First-principles data

Task: estimate the r²SCAN+rVV10 result for C12H4I4Se2S4 in No. 2 (under 4 GPa pressure).
Answer: volume 15.1 Å³/atom

Task: estimate the r²SCAN+rVV10 result for C12H8MnN2O4 in C2/c.
Answer: largest spin moment within a sphere 4.17 μB